Computed values

With r2SCAN, we obtain for orthorhombic Sc3FeB7 in Cmcm an E above hull of 15 meV atom⁻¹, a cohesive energy (E_coh) of 6.25 eV per atom, a total DOS at the Fermi energy of 0.24 per eV per atom, a γ_bare of 6.4 mJ/(mol K²) and a crystallographic density Dx of 4.15 g/cc. With r2SCAN, we obtain for tetragonal Y2HfAl9 in P4/mmm an E above hull of 28 meV atom⁻¹, a cohesive energy (E_coh) of 4.34 eV per atom, a total DOS at the Fermi energy of 0.24 per eV per atom, a γ_bare of 6.8 mJ/(mol K²), a crystallographic density Dx of 4.54 g/cc and a formation energy E_f calculated with spin–orbit coupling (SOC) of -0.429 eV per atom. With r2SCAN, we obtain for monoclinic Ti4Nb2C3S3 in C2/c an E above hull of 0.0 meV atom⁻¹, a cohesive energy (E_coh) of 6.56 eV per atom, a total DOS at the Fermi energy of 0.37 per eV per atom, a γ_bare of 10.6 mJ/(mol K²) and a crystallographic density Dx of 5.46 g/cc. With r2SCAN, we obtain for Mg2Au9Zn in P4/mmm an E above hull of 23 meV atom⁻¹, a cohesive energy (E_coh) of 3.27 eV per atom, a total DOS at the Fermi energy of 0.30 per eV per atom, a γ_bare of 8.4 mJ/(mol K²), a crystallographic density Dx of 15.27 g/cc and a formation energy E_f calculated with spin–orbit coupling (SOC) of -0.307 eV per atom. With r2SCAN, we obtain for orthorhombic YMg10Ag2 in Fmmm an E above hull of 19 meV atom⁻¹, a cohesive energy (E_coh) of 2.17 eV per atom, a total DOS at the Fermi energy of 0.50 per eV per atom, a γ_bare of 15.3 mJ/(mol K²) and a crystallographic density Dx of 3.17 g/cc. With r2SCAN, we obtain for Y5Ge3O in P63/mcm an E above hull of 7 meV atom⁻¹, a cohesive energy (E_coh) of 5.41 eV per atom, a total DOS at the Fermi energy of 0.34 per eV per atom, a γ_bare of 7.20 mJ/(mol K²) and a crystallographic density Dx of 5.82 g/cc. With r2SCAN, we obtain for orthorhombic Ti4NiC2 in Cmcm an E above hull of 39 meV atom⁻¹, a cohesive energy (E_coh) of 6.24 eV per atom, a total DOS at the Fermi energy of 0.48 per eV per atom, a γ_bare of 7.84 mJ/(mol K²) and a crystallographic density Dx of 5.26 g/cc. Calculations on YScMg in P4/nmm with r2SCAN yield an E above hull of 71 meV atom⁻¹, a cohesive energy (E_coh) of 3.29 eV per atom, a total DOS at the Fermi energy of 0.67 per eV per atom, a γ_bare of 4.71 mJ/(mol K²) and a crystallographic density Dx of 3.22 g/cc. With r2SCAN, we obtain for tetragonal Ti5MnAl2 in I4/mmm an E above hull of 106 meV atom⁻¹, a cohesive energy (E_coh) of 4.46 eV per atom, a total DOS at the Fermi energy of 0.48 per eV per atom, a γ_bare of 9.04 mJ/(mol K²) and a crystallographic density Dx of 4.58 g/cc. With r2SCAN, we obtain for cubic Fe7RhN2 in Fm-3m an E above hull of 36 meV atom⁻¹, a cohesive energy (E_coh) of 4.86 eV per atom, a total DOS at the Fermi energy of 0.56 per eV per atom, a γ_bare of 13.2 mJ/(mol K²) and a crystallographic density Dx of 7.82 g/cc. With r2SCAN+rVV10, we obtain for tetragonal CuSnOS in P4/nmm an E above hull of 359 meV atom⁻¹, a cohesive energy (E_coh) of 3.99 eV per atom, a total DOS at the Fermi energy of 0.35 per eV per atom, a γ_bare of 3.28 mJ/(mol K²), a crystallographic density Dx of 4.85 g/cc and a formation energy E_f calculated with spin–orbit coupling (SOC) of -0.601 eV per atom. Calculations on tetragonal Ta2NbIr in P42/mmc with r2SCAN yield an E above hull of 0.0 meV atom⁻¹, a cohesive energy (E_coh) of 7.89 eV per atom, a total DOS at the Fermi energy of 0.38 per eV per atom, a γ_bare of 3.56 mJ/(mol K²), a crystallographic density Dx of 15.79 g/cc and a formation energy E_f calculated with spin–orbit coupling (SOC) of -0.547 eV per atom.